DFT results

At the GGA-PBEsol level, monoclinic Sb3AuO6 [P2/m, #10] shows a unit cell volume (Z = 1) of 147.9 Å³. At the r²SCAN level, triclinic SnAl3In4Mg3SbN12 [P1, #1] shows a unit-cell volume of 319.2 Å³, a number of atoms in the cell of 24 and a volume per atom of 13.30 Å³. According to MACE-MPA-0 (machine-learned potential), orthorhombic NbCsRb2O4 [Ama2, #40] has a unit cell volume (32 atoms) of 831.7 Å³. At the rigid-ion Morse (force field) level, tetragonal Zr4MgSr3O12 [P-42m, #111] shows a cell volume V (Z = 1) of 275.4 Å³. According to SevenNet-0 (machine-learned potential), trigonal NbTaN2 [P-3m1, #164] has a cell volume of 86.59 Å³ and a number of atoms in the cell of 8. At the r2SCAN+rVV10 level, PbMgP2Se6 [R3] shows a unit cell volume (hexagonal axes, 30 atoms) of 782.4 Å³. According to r2SCAN+U+rVV10, tetragonal CuCaSrO2I2 [I4mm, #107] has a volume of the unit cell of 308.7 Å³, a number of formula units Z of 2 and a volume per atom of 22.05 Å³. At the GGA-PBE level, IrInBi [F-43m] shows a volume of the conventional unit cell (12 atoms) of 283.6 Å³ and a volume per atom of 23.63 Å³. According to r²SCAN, hexagonal Cu5Zr [P6/mmm, #191] has a unit cell volume of 81.66 Å³ and a number of formula units Z of 1. According to r2SCAN+rVV10, cubic MnLi2Cl4 [Fd-3m, #227] has a unit cell volume of 1127 Å³ and a number of formula units Z of 8. According to GGA-PBEsol, Pd5AuCu2 [I4/mmm] has a volume of the conventional unit cell (Z = 2) of 226.1 Å³. At the r2SCAN+rVV10 level, rock-salt LaP [Fm-3m, #225] shows a volume of the unit cell (Z = 4) of 221.5 Å³. At the GGA-PBEsol level, tetragonal ZnIr3V2 [P4/mmm, #123] shows a cell volume V of 80.97 Å³ and a number of atoms in the cell of 6. According to GGA-PBEsol, Pb4SnSe5 [R-3m] has a cell volume V (hexagonal axes, Z = 3) of 839.6 Å³ and a volume per atom of 27.99 Å³. According to HSE, trigonal MgBi2O6 [P-31m, #162] has a unit cell volume (Z = 1) of 150.0 Å³. At the GGA-PBEsol level, hexagonal Al6Ru4YEu [P6/mmm, #191] shows a cell volume V of 204.1 Å³, a number of formula units Z of 1 and a volume per atom of 17.01 Å³. According to GGA-PBEsol, tetragonal Mg2AsH [P4/mmm, #123] has a unit cell volume of 64.35 Å³, a number of formula units Z of 1 and a volume per atom of 16.09 Å³. At the PET-OMAD-S (machine-learned potential) level, orthorhombic Al3Ag [Pmmm, #47] shows a conventional cell volume (4 atoms) of 65.05 Å³. According to r²SCAN, orthorhombic Ni2Si [Pnma, #62] has a volume of the unit cell (Z = 4) of 128.4 Å³. At the GGA-PBE level, tetragonal Tc2SrP2 [I4/mmm, #139] shows a unit cell volume of 187.4 Å³, a number of atoms in the cell of 10 and a volume per atom of 18.74 Å³. According to r²SCAN, cubic AlZr3C4 [Pm-3m, #221] has a unit cell volume (8 atoms) of 99.76 Å³. At the r²SCAN level, cubic Ga6FeCe2 [Fm-3m, #225] shows a unit cell volume (36 atoms) of 694.1 Å³ and a volume per atom of 19.28 Å³. At the GGA-PBE level, Nb2CSn MAX phase [P63/mmc] shows a volume of the unit cell of 127.8 Å³ and a number of atoms in the cell of 8. At the r²SCAN level, CsLaZnTe3 [Cmcm] shows a volume of the unit cell of 954.0 Å³ and a number of formula units Z of 4.